DFT results

We ran DFT (PBEsol) on magnesium metagermanate (R32) and found that its minimum optical phonon frequency ω_min at the Γ point (imaginary modes negative) is 207.1 cm^-1.